DFT results

According to AM05, Ag₃Ga₂InTe₆ in C2 (remark: doubtful: it includes the strain energy of another functional's geometry) has a formation energy referenced to the P4̄m2 phases of AgGaTe₂ and AgInTe₂ of -0.889 meV/atom.